First-principles data

r²SCAN+rVV10 and r²SCAN predicts that NaBaP in P6̄2m has a ν of the strongest IR band of 167 cm-1, an integrated intensity of the strongest infrared absorption band of 394 km/mol, a total integrated IR intensity of 1353 km/mol and an ωLO,max of 262 cm-1.
r2SCAN predicts that BaTb2ZnO5 in Pnma has a ν of the strongest IR band of 296 cm-1, an integrated intensity of the strongest infrared absorption band of 1382 km/mol, a total integrated IR intensity of 6696 km/mol and an ωLO,max of 601 cm-1.
r²SCAN+rVV10 and r²SCAN predicts that Sr₃SnS₄ in Pmm2 has a ν of the strongest IR band of 89 cm-1, an integrated intensity of the strongest infrared absorption band of 798 km/mol, a total integrated IR intensity of 3765 km/mol and an ωLO,max of 286 cm-1.
r²SCAN+rVV10 and r²SCAN predicts that Mg3Sb2 in P-3m1 has a ν of the strongest IR band of 122 cm-1, an integrated intensity of the strongest infrared absorption band of 855 km/mol, a total integrated IR intensity of 2419 km/mol and an ωLO,max of 269 cm-1.
r²SCAN+U and HSE06 predicts that Ba₂Co(SeO₃)₂Cl₂ in Pnnm has a ν of the strongest IR band of 670 cm-1, an integrated intensity of the strongest infrared absorption band of 1353 km/mol, a total integrated IR intensity of 5276 km/mol and an ωLO,max of 844 cm-1.
r2SCAN predicts that BaBiNbO₆ in P3̄1c has a ν of the strongest IR band of 242 cm-1, an integrated intensity of the strongest infrared absorption band of 2803 km/mol, a total integrated IR intensity of 8731 km/mol and an ωLO,max of 635 cm-1.
r²SCAN+rVV10 and r²SCAN predicts that ZnIn2Te4 in I-42m has a ν of the strongest IR band of 160 cm-1, an integrated intensity of the strongest infrared absorption band of 450 km/mol, a total integrated IR intensity of 961 km/mol and an ωLO,max of 196 cm-1.
r²SCAN+U and HSE06 predicts that Sr₆InCr(BO₃)₆ in R3̄ has a ν of the strongest IR band of 1195 cm-1, an integrated intensity of the strongest infrared absorption band of 7711 km/mol, a total integrated IR intensity of 24127 km/mol and an ωLO,max of 1352 cm-1.
r2SCAN predicts that NaLa(CO₃)₂ in Pmc2₁ has a ν of the strongest IR band of 1425 cm-1, an integrated intensity of the strongest infrared absorption band of 2702 km/mol, a total integrated IR intensity of 7607 km/mol and an ωLO,max of 1560 cm-1.
r²SCAN+rVV10 and r²SCAN predicts that Al2SbP in P-4m2 has a ν of the strongest IR band of 389 cm-1, an integrated intensity of the strongest infrared absorption band of 975 km/mol, a total integrated IR intensity of 1562 km/mol and an ωLO,max of 426 cm-1.
r²SCAN+rVV10 and r²SCAN predicts that Ga₅As₃Se₃ in Pmm2 has a ν of the strongest IR band of 264 cm-1, an integrated intensity of the strongest infrared absorption band of 401 km/mol, a total integrated IR intensity of 2155 km/mol and an ωLO,max of 299 cm-1.
r2SCAN predicts that Na₃ScCl₆ in P2₁/c has a ν of the strongest IR band of 285 cm-1, an integrated intensity of the strongest infrared absorption band of 413 km/mol, a total integrated IR intensity of 2112 km/mol and an ωLO,max of 360 cm-1.